{"formula": "In₂Ag₂CaBa", "sg": "P3̄m1", "xc": "r²SCAN", "barium 5p occupation number per atom": 6.0, "barium 5p band centre (filled states only, Fermi level at zero) [eV]": -14.10, "silver 4d occupation number per atom": 9.8, "silver 4d band centre (filled states only, Fermi level at zero) [eV]": -4.84, "indium 5s occupation number per atom": 1.6, "indium 5s band centre (filled states only, Fermi level at zero) [eV]": -5.36}
{"formula": "CrCo2ZnC", "sg": "P4/mmm", "xc": "r²SCAN", "chromium 3d occupation number per atom": 5.2, "chromium 3d band centre (filled states only, Fermi level at zero) [eV]": -2.38, "cobalt 3d occupation number per atom": 7.8, "cobalt 3d band centre (filled states only, Fermi level at zero) [eV]": -2.31, "zinc 3d occupation number per atom": 10, "zinc 3d band centre (filled states only, Fermi level at zero) [eV]": -7.27}
{"formula": "Rb2BaPb2S4", "sg": "C2/m", "xc": "r2SCAN+rVV10", "rubidium 4p occupation number per atom": 6.0, "Rb 4p-band center vs. VBM (occupied states) [eV]": -11.01, "barium 5p occupation number per atom": 6.0, "Ba 5p-band center vs. VBM (occupied states) [eV]": -12.14, "lead 6s occupation number per atom": 1.8, "Pb 6s-band center vs. VBM (occupied states) [eV]": -7.33}
{"formula": "C₁₃H₉AuCl₃N", "sg": "P1̄", "xc": "r2SCAN+rVV10", "carbon 2p occupation number per atom": 2.8, "C 2p-band center vs. VBM (occupied states) [eV]": -4.87, "chlorine 3p occupation number per atom": 5.4, "Cl 3p-band center vs. VBM (occupied states) [eV]": -2.01}
{"formula": "C₈H₈N₆NiS₂", "sg": "P2₁/c", "xc": "r2SCAN+rVV10", "hydrogen 1s occupation number per atom": 0.6, "H 1s-band center vs. VBM (occupied states) [eV]": -7.48, "sulfur 3p occupation number per atom": 4.3, "S 3p-band center vs. VBM (occupied states) [eV]": -2.58}
{"formula": "UGaBaO₅", "sg": "C2/c", "xc": "r2SCAN+U", "uranium 6d occupation number per atom": 1.6, "U 6d-band center vs. VBM (occupied states) [eV]": -3.83, "uranium 5f occupation number per atom": 2.5, "U 5f-band center vs. VBM (occupied states) [eV]": -1.53, "oxygen 2p occupation number per atom": 4.8, "O 2p-band center vs. VBM (occupied states) [eV]": -2.78}
{"formula": "C₁₁H₁₁NO₄", "sg": "P2₁", "xc": "r2SCAN+rVV10", "nitrogen 2p occupation number per atom": 3.8, "N 2p-band center vs. VBM (occupied states) [eV]": -5.35}
{"formula": "Li2BiPaO6", "sg": "R-3", "xc": "r²SCAN", "protactinium 5f occupation number per atom": 1.5, "Pa 5f-band center vs. VBM (occupied states) [eV]": -1.61, "oxygen 2p occupation number per atom": 4.8, "O 2p-band center vs. VBM (occupied states) [eV]": -1.84}
{"formula": "EuCu4Al8", "sg": "I4/mmm", "xc": "r²SCAN", "aluminum 3p occupation number per atom": 2.3, "aluminum 3p band centre (filled states only, Fermi level at zero) [eV]": -4.20}
{"formula": "C₄H₉CdCl₃N₂O", "sg": "P2₁/c", "xc": "r2SCAN+rVV10", "nitrogen 2p occupation number per atom": 3.6, "N 2p-band center vs. VBM (occupied states) [eV]": -6.29, "hydrogen 1s occupation number per atom": 0.5, "H 1s-band center vs. VBM (occupied states) [eV]": -6.07, "cadmium 4d occupation number per atom": 10, "Cd 4d-band center vs. VBM (occupied states) [eV]": -6.49}
{"formula": "terbium disulfide", "sg": "P4/nmm", "xc": "r²SCAN", "terbium 5d occupation number per atom": 1.9, "sulfur 3p occupation number per atom": 4.5, "sulfur 3p band centre (filled states only, Fermi level at zero) [eV]": -3.41}
{"formula": "Ir4PtIn5", "sg": "P4/mmm", "xc": "r²SCAN", "indium 5p occupation number per atom": 2.1, "indium 5p band centre (filled states only, Fermi level at zero) [eV]": -4.67}
{"formula": "CaC6", "sg": "P63/mmc", "xc": "r²SCAN", "carbon 2p occupation number per atom": 3.0, "carbon 2p band centre (filled states only, Fermi level at zero) [eV]": -7.91}
{"formula": "LaPd6Zn", "sg": "P4/mmm", "xc": "r²SCAN", "lanthanum 5d occupation number per atom": 2.2, "lanthanum 5d band centre (filled states only, Fermi level at zero) [eV]": -2.76, "lanthanum 4f occupation number per atom": 0.3, "lanthanum 4f band centre (filled states only, Fermi level at zero) [eV]": -2.18, "palladium 4d occupation number per atom": 9.4, "palladium 4d band centre (filled states only, Fermi level at zero) [eV]": -2.43}
{"formula": "SrCu2Si2", "sg": "I4/mmm", "xc": "r²SCAN", "copper 3d occupation number per atom": 9.7, "copper 3d band centre (filled states only, Fermi level at zero) [eV]": -3.44, "silicon 3p occupation number per atom": 3.5, "silicon 3p band centre (filled states only, Fermi level at zero) [eV]": -2.89}
{"formula": "Ti₃N₂S", "sg": "P6₃/mmc", "xc": "r²SCAN", "titanium 3d occupation number per atom": 2.6, "titanium 3d band centre (filled states only, Fermi level at zero) [eV]": -3.40, "nitrogen 2p occupation number per atom": 4.2, "nitrogen 2p band centre (filled states only, Fermi level at zero) [eV]": -5.44, "sulfur 3p occupation number per atom": 4.6, "sulfur 3p band centre (filled states only, Fermi level at zero) [eV]": -5.59}